With r2SCAN, we obtain for CaTh(BO₃)₂ (R-3, no. 148) an electron effective mass of 2.60 m0.

Calculations on Y₃Mg₃Rh₂Pt (P-62m, no. 189) with r2SCAN yield a reflectivity for light of wavelength 450 nm of 56 %, a reflectivity for light of wavelength 550 nm of 56 %, a reflectivity for light of wavelength 633 nm of 60 % and a reflectivity for light of wavelength 650 nm of 61 %.

Calculations on BaLaMn₂S₅ (P4/mmm, no. 123) (under biaxial strain of -0.75% in the (001) plane) with r2SCAN yield a mean density of states in a window of roughly ±0.2 eV centred on E_F of 0.169 states/eV per atom, a spin polarisation of the electronic states near the Fermi level of 69.18 % and a largest atomic spin magnetic moment of 3.921 μB.

Calculations on In₇SbSi₈O₂₈ (C2, no. 5) with r2SCAN yield an ε_elec from r2SCAN of 3.37.

Calculations on an O-on-N substitution (O_{N}) in C₆H₃N₂SBr (P-1, no. 2) (lattice site 2i, frac. coords [0.31, 0.73, 0.94]) with HSE06 (remark: further charges may be stable) yield a charge-state transition level (+/0) referenced to the VBM of 1.02 eV and a charge-state transition level (+/0) under the CBM of 2.23 eV.

With r²SCAN+U, we obtain for DyMn₂O₅ (Pbam, no. 55) a hole mass parallel to the c-axis of 4.3 m0 and a m_h* (∥ a) of 4.3 m0.

With PBEsol, we obtain for ZrVSi (P4/nmm, no. 129) a K_0 of 167 GPa.

With AK13, we obtain for MgAg₂SiTe₄ (I-4, no. 82) a hole effective mass (harmonic mean over directions) of 0.632 m0.